DFT results

1. rhombohedral TlPuCl6 (space group R-3): r2SCAN+U magnetisation 0.13 T
2. Hg2CdZnS4 (space group I-42m), Zn vacancy: HSE06 transition level above valence band (+4/+2) 0.41 eV, transition level below conduction band (+4/+2) 0.95 eV, transition level above valence band (+2/0) 0.67 eV, transition level below conduction band (+2/0) 0.69 eV, transition level above valence band (0/-2) 0.90 eV, transition level below conduction band (0/-2) 0.47 eV
3. Ag5BiO4 (space group P21/c): r2SCAN shifted to the HSE06 gap refractive index at long wavelengths 2.59, electronic permittivity 6.71, refractive index at 589 nm 2.87, birefringence at long wavelengths 0.032, birefringence at 589 nm 0.059, onset of direct absorption at 1 per μm 2.62 eV
4. trigonal Sb3Ga3N5As (space group P3m1): PBEsol energy of formation 0.2 eV/atom
5. rhombohedral AgSbF6 (space group R-3): HISS lowest optical phonon at the zone centre (negative if imaginary) 29.52 cm⁻¹
6. CoPdO3 (space group R-3): PBEsol+DMFT largest lasting moment of a d shell in the paramagnet 0.497 μB, largest instantaneous moment of a d shell 1.390 μB, mass enhancement of the quasiparticles 1.788
7. tetragonal Sc4ZrPt5 (space group P4/mmm): r2SCAN interband ε2 (3 eV) 2.6, interband ε2 (5 eV) 19
8. Ho2ScHfRe6Os2 (space group P3m1), (01-13) surface: PBEsol surface energy 2.7 J/m2
9. monoclinic KInS2 (space group C2/c): PBE energy of formation -1.0 eV/atom
10. orthorhombic Y2CoSn6 (space group Cmmm): r2SCAN energy of formation -0.4 eV/atom
11. trigonal Hf2NiCu3AlGa (space group P3m1), 1 + 1 superlattice: PET-OMat-S (machine-learned potential) bulk modulus 134 GPa
12. trigonal NiRu3Cu8 (space group P-3m1), on the lattice of Co3NiCu8: HSE06 density of states within about 0.4 eV of the Fermi level 0.386 states/eV per atom
13. triclinic Ca2TaVO6 (space group P-1): r2SCAN+U quadrupole coupling size (Ta) 569 MHz, highest NQR line (Ta) 121 MHz, field gradient Vzz (V) -8.62 ×10²¹ V/m², field gradient's asymmetry (V) 0.08, quadrupole coupling size (V) 10.8 MHz, highest NQR line (V) 2.32 MHz
14. SmHCl2 (space group R3m): r2SCAN+rVV10 mean electron mass 1.30 m_e
15. orthorhombic LaSi2P6 (space group Cmc21), V_Si center, site 8b at 0.17 0.18 0.19, in the growth that favours it most: r2SCAN with HSE06 band edges formation energy with Fermi level at valence band top (charge +2) 1.54 eV, formation energy with Fermi level at valence band top (charge +1) 1.27 eV, formation energy with Fermi level at valence band top (charge -1) 3.12 eV, formation energy with Fermi level at valence band top (charge -2) 3.88 eV
16. Ac2ZnCoO6 (space group R-3): r2SCAN+U net moment 0.0 μB/atom